Compound	Symmetry	Functional	Entropy of lattice vibrations at 50 K [J/(mol K)]	Entropy of lattice vibrations at 100 K [J/(mol K)]	Entropy of lattice vibrations at 200 K [J/(mol K)]	Entropy of lattice vibrations at 298 K [J/(mol K)]	Entropy of lattice vibrations at 600 K [J/(mol K)]	Entropy of lattice vibrations at 1000 K [J/(mol K)]
Cs$_2$ReCl$_6$	Fm-3m, cubic	r2SCAN+rVV10	64.8	151.2	274.5	357.3	509.4	622.8
VSb$_3$(PO$_4$)$_6$	P1, triclinic	r2SCAN+U	31	122	333	524	969	1360
ZnNiAl$_4$O$_8$	R3m, rhombohedral	r2SCAN+U	6	28	104	185	381	547
Sr$_2$Si$_2$O$_5$(OH)$_2$·H$_2$O	Fdd2, orthorhombic	r2SCAN	18	64	162	243	432	602
1T''-NbTe$_2$	-	r2SCAN+rVV10	15.9	44.7	87.9	115.8	167.1	204.9
Ba$_4$Ir$_3$NbO$_{12}$	R-3m, rhombohedral	r2SCAN	44	142	326	472	780	1024
Li$_4$(BH$_4$)(NH$_2$)$_3$	I2$_1$3, cubic	r2SCAN	9	41	128	209	400	572
Ag$_5$Al$_2$F$_{12}$	C2/m, monoclinic	r2SCAN	82	203	405	557	859	1094
La$_3$Ga$_5$SiO$_{14}$	P3, trigonal	r2SCAN	41	136	324	481	821	1099
BIBO (BiB$_3$O$_6$)	-	r2SCAN	15	44	100	149	269	380
CrSbSe	P213	r2SCAN	9.6	33.6	73.8	101.4	152.1	189.9
MgSiP2	Pna21	r2SCAN	5.2	20.8	57.2	87.6	150.4	199.6
CrMnAs	P4/nmm, tetragonal	r2SCAN	9.3	33.9	74.7	102.3	153.0	191.1
Ca$_4$RuO$_6$	R-3c, rhombohedral	r2SCAN	9	45	140	221	392	527
Ca$_4$SbAsO	I4mm, tetragonal	r2SCAN	21.7	74.9	164.5	226.8	343.7	431.9
Ca$_5$FeO$_6$	C2/m, monoclinic	r2SCAN+U	7	47	155	247	437	586
YAsSe	Pnma, orthorhombic	r2SCAN	9.3	35.7	78.0	105.9	156.9	195.0
CuGaCr$_4$Se$_8$	F-43m, cubic	r2SCAN	38	139	319	444	679	855
Ba$_2$MnZrO$_6$	Fm-3m, cubic	r2SCAN+U	12	50	137	211	366	488
Ta$_3$S$_2$	Aem2, orthorhombic	r2SCAN	11.5	42.5	101.0	143.5	226.0	288.5
YP$_3$O$_9$	C222$_1$, orthorhombic	r2SCAN	16	55	136	208	377	524
YSiBO$_5$	P3$_1$, trigonal	r2SCAN	4.8	23.2	68.0	110.4	212.8	304.0
MgMnSe$_2$	P-4m2, tetragonal	r2SCAN+rVV10	19.6	51.6	103.2	139.2	206.4	256.8
SrAg2Se2	P-3m1	r2SCAN+rVV10	44.5	103.5	181.0	229.0	315.0	378.5